Simulation summary

Sn2GaMg [Cmmm]; r2SCAN; bare intraband plasma frequency ħω_p: 9.26 eV; lowest principal unscreened plasma frequency: 8.37 eV; first (lowest) plasmon energy: 13.20 eV; Q_LSP (−ε′/ε″) at 633 nm: 1.8; solar-weighted absorptance of an optically thick sample: 15 %; visible transmittance T_vis at a film thickness of 10 nm: 14 %